Au2GeBi in Pmmn was studied in r2SCAN meta-GGA, where its N_5d(E_F) of Au in states/(eV·Au atom) equals 0.099, its N_4s(E_F) of Ge in states/(eV·Ge atom) equals 0.065, its N_4p(E_F) of Ge in states/(eV·Ge atom) equals 0.47, its N_6s(E_F) of Bi in states/(eV·Bi atom) equals 0.020 and its N_6p(E_F) of Bi in states/(eV·Bi atom) equals 0.53.

Within r2SCAN+rVV10, Y4Bi3As in Cmmm is found to have a N_4d(E_F) of Y in states/(eV·Y atom) of 0.14, a N_6s(E_F) of Bi in states/(eV·Bi atom) of 0.00, a N_6p(E_F) of Bi in states/(eV·Bi atom) of 0.095, a N_4s(E_F) of As in states/(eV·As atom) of 0.001 and a N_4p(E_F) of As in states/(eV·As atom) of 0.058.

La9In3C2 in P-3m1 was studied in r2SCAN meta-GGA, where its N_5d(E_F) of La in states/(eV·La atom) equals 0.66, its N_4f(E_F) of La in states/(eV·La atom) equals 0.056, its N_5s(E_F) of In in states/(eV·In atom) equals 0.002, its N_5p(E_F) of In in states/(eV·In atom) equals 0.18 and its N_2p(E_F) of C in states/(eV·C atom) equals 0.048.

Within r2SCAN meta-GGA, Y3Ga3Si2 in Cmcm is found to have a N_4d(E_F) of Y in states/(eV·Y atom) of 0.72, a N_4s(E_F) of Ga in states/(eV·Ga atom) of 0.026, a N_4p(E_F) of Ga in states/(eV·Ga atom) of 0.27 and a N_3p(E_F) of Si in states/(eV·Si atom) of 0.14.

Sc2InC MAX phase was studied in r2SCAN meta-GGA, where its N_3d(E_F) of Sc in states/(eV·Sc atom) equals 0.24, its N_5s(E_F) of In in states/(eV·In atom) equals 0.065, its N_5p(E_F) of In in states/(eV·In atom) equals 0.43 and its N_2p(E_F) of C in states/(eV·C atom) equals 0.016.

Within r2SCAN+rVV10, K3NaU2Se6 in C2/m is found to have a N_6d(E_F) of U in states/(eV·U atom) of 0.052, a N_5f(E_F) of U in states/(eV·U atom) of 0.85 and a N_4p(E_F) of Se in states/(eV·Se atom) of 0.041.

Mn2Fe21B6 in Fm-3m was studied in r2SCAN meta-GGA, where its N_3d(E_F) of Mn in states/(eV·Mn atom) equals 0.50, its N_3d(E_F) of Fe in states/(eV·Fe atom) equals 0.72 and its N_2p(E_F) of B in states/(eV·B atom) equals 0.25.

VCuZn6 in Amm2 was studied in r2SCAN meta-GGA, where its N_3d(E_F) of V in states/(eV·V atom) equals 0.93, its N_3d(E_F) of Cu in states/(eV·Cu atom) equals 0.074 and its N_3d(E_F) of Zn in states/(eV·Zn atom) equals 0.007.

Within r2SCAN+U, KMn8O16 in P-1 is found to have a N_3d(E_F) of Mn in states/(eV·Mn atom) of 0.35 and a N_2p(E_F) of O in states/(eV·O atom) of 0.10.

TiPtGa2 in Cmcm was studied in r2SCAN meta-GGA, where its N_3d(E_F) of Ti in states/(eV·Ti atom) equals 1.11, its N_5d(E_F) of Pt in states/(eV·Pt atom) equals 0.17, its N_4s(E_F) of Ga in states/(eV·Ga atom) equals 0.013 and its N_4p(E_F) of Ga in states/(eV·Ga atom) equals 0.12.

Within r2SCAN meta-GGA, Ce2Rh2Ga in C2/c is found to have a N_5d(E_F) of Ce in states/(eV·Ce atom) of 0.61, a N_4f(E_F) of Ce in states/(eV·Ce atom) of 1.67, a N_4d(E_F) of Rh in states/(eV·Rh atom) of 0.32, a N_4s(E_F) of Ga in states/(eV·Ga atom) of 0.033 and a N_4p(E_F) of Ga in states/(eV·Ga atom) of 0.38.

BaLa3Se4 in P63/mmc was studied in r2SCAN+rVV10, where its N_5d(E_F) of Ba in states/(eV·Ba atom) equals 0.49, its N_5d(E_F) of La in states/(eV·La atom) equals 0.90, its N_4f(E_F) of La in states/(eV·La atom) equals 0.21 and its N_4p(E_F) of Se in states/(eV·Se atom) equals 0.061.

Mo3PdPtN in P213 was studied in r2SCAN meta-GGA, where its N_4d(E_F) of Mo in states/(eV·Mo atom) equals 0.30, its N_4d(E_F) of Pd in states/(eV·Pd atom) equals 0.13, its N_5d(E_F) of Pt in states/(eV·Pt atom) equals 0.17 and its N_2p(E_F) of N in states/(eV·N atom) equals 0.063.

La2Pd4GaSb3 in P-4m2 was studied in r2SCAN meta-GGA, where its N_5p(E_F) of Sb in states/(eV·Sb atom) equals 0.36.

LaHfCo6B4 in Pmmm was studied in r2SCAN meta-GGA, where its N_5d(E_F) of La in states/(eV·La atom) equals 0.11, its N_4f(E_F) of La in states/(eV·La atom) equals 0.029, its N_5d(E_F) of Hf in states/(eV·Hf atom) equals 0.57, its N_3d(E_F) of Co in states/(eV·Co atom) equals 0.22 and its N_2p(E_F) of B in states/(eV·B atom) equals 0.083.

La5Si2Bi in I4/mcm was studied in r2SCAN meta-GGA, where its N_5d(E_F) of La in states/(eV·La atom) equals 0.82, its N_4f(E_F) of La in states/(eV·La atom) equals 0.073, its N_3p(E_F) of Si in states/(eV·Si atom) equals 0.15, its N_6s(E_F) of Bi in states/(eV·Bi atom) equals 0.020 and its N_6p(E_F) of Bi in states/(eV·Bi atom) equals 0.12.

MgVRuIr in F-43m was studied in r2SCAN meta-GGA, where its N_3d(E_F) of V in states/(eV·V atom) equals 0.18, its N_4d(E_F) of Ru in states/(eV·Ru atom) equals 0.064 and its N_5d(E_F) of Ir in states/(eV·Ir atom) equals 0.046.

HfZr2B6 in P6/mmm was studied in r2SCAN meta-GGA, where its N_5d(E_F) of Hf in states/(eV·Hf atom) equals 0.17, its N_4d(E_F) of Zr in states/(eV·Zr atom) equals 0.19 and its N_2p(E_F) of B in states/(eV·B atom) equals 0.032.

Within r2SCAN meta-GGA, Sr5GaSi2 in I4/mcm is found to have a N_4d(E_F) of Sr in states/(eV·Sr atom) of 0.27, a N_4s(E_F) of Ga in states/(eV·Ga atom) of 0.004, a N_4p(E_F) of Ga in states/(eV·Ga atom) of 0.78 and a N_3p(E_F) of Si in states/(eV·Si atom) of 0.58.

Ta6PtIn in Pm-3 was studied in r2SCAN meta-GGA, where its N_5d(E_F) of Ta in states/(eV·Ta atom) equals 1.43, its N_5d(E_F) of Pt in states/(eV·Pt atom) equals 0.60, its N_5s(E_F) of In in states/(eV·In atom) equals 0.044 and its N_5p(E_F) of In in states/(eV·In atom) equals 0.22.

PdPt2Cu9 in P4/mmm was studied in r2SCAN meta-GGA, where its N_4d(E_F) of Pd in states/(eV·Pd atom) equals 0.17, its N_5d(E_F) of Pt in states/(eV·Pt atom) equals 0.25 and its N_3d(E_F) of Cu in states/(eV·Cu atom) equals 0.18.

TaNbRuPt in Pmmm was studied in r2SCAN meta-GGA, where its N_5d(E_F) of Ta in states/(eV·Ta atom) equals 0.85, its N_4d(E_F) of Nb in states/(eV·Nb atom) equals 0.98, its N_4d(E_F) of Ru in states/(eV·Ru atom) equals 0.60 and its N_5d(E_F) of Pt in states/(eV·Pt atom) equals 0.25.

Sn6AsTe3Se2 in C2/m was studied in r2SCAN+rVV10, where its N_4p(E_F) of Se in states/(eV·Se atom) equals 0.24.

MgPt5As in P4/mmm was studied in r2SCAN meta-GGA, where its N_5d(E_F) of Pt in states/(eV·Pt atom) equals 0.43, its N_4s(E_F) of As in states/(eV·As atom) equals 0.019 and its N_4p(E_F) of As in states/(eV·As atom) equals 0.14.

Ca4GeBr5 in C2/m was studied in r2SCAN+rVV10, where its N_3d(E_F) of Ca in states/(eV·Ca atom) equals 0.17, its N_4s(E_F) of Ge in states/(eV·Ge atom) equals 0.006, its N_4p(E_F) of Ge in states/(eV·Ge atom) equals 1.63 and its N_4p(E_F) of Br in states/(eV·Br atom) equals 0.025.

BaPtAg in P-6m2 was studied in r2SCAN meta-GGA, where its N_5d(E_F) of Ba in states/(eV·Ba atom) equals 0.29, its N_5d(E_F) of Pt in states/(eV·Pt atom) equals 0.24 and its N_4d(E_F) of Ag in states/(eV·Ag atom) equals 0.069.

NiPt in R-3m was studied in r2SCAN meta-GGA, where its N_3d(E_F) of Ni in states/(eV·Ni atom) equals 0.59 and its N_5d(E_F) of Pt in states/(eV·Pt atom) equals 0.49.

HfPdAuGa in F-43m was studied in r2SCAN meta-GGA, where its N_5d(E_F) of Hf in states/(eV·Hf atom) equals 0.69, its N_4d(E_F) of Pd in states/(eV·Pd atom) equals 0.20, its N_5d(E_F) of Au in states/(eV·Au atom) equals 0.11, its N_4s(E_F) of Ga in states/(eV·Ga atom) equals 0.030 and its N_4p(E_F) of Ga in states/(eV·Ga atom) equals 0.29.

Within r2SCAN+rVV10, K2Pd2NpSe4 in C2/m is found to have a N_4d(E_F) of Pd in states/(eV·Pd atom) of 1.00, a N_6d(E_F) of Np in states/(eV·Np atom) of 0.082, a N_5f(E_F) of Np in states/(eV·Np atom) of 0.56 and a N_4p(E_F) of Se in states/(eV·Se atom) of 0.54.

Within r2SCAN meta-GGA, Pd5Pt3 in I-4m2 is found to have a N_4d(E_F) of Pd in states/(eV·Pd atom) of 1.37 and a N_5d(E_F) of Pt in states/(eV·Pt atom) of 1.64.

Ti5RhPd4 in P4/mmm was studied in r2SCAN meta-GGA, where its N_3d(E_F) of Ti in states/(eV·Ti atom) equals 1.24, its N_4d(E_F) of Rh in states/(eV·Rh atom) equals 0.32 and its N_4d(E_F) of Pd in states/(eV·Pd atom) equals 0.26.

PdCuAl2 in P4/mmm was studied in r2SCAN meta-GGA, where its N_4d(E_F) of Pd in states/(eV·Pd atom) equals 0.12, its N_3d(E_F) of Cu in states/(eV·Cu atom) equals 0.058 and its N_3p(E_F) of Al in states/(eV·Al atom) equals 0.21.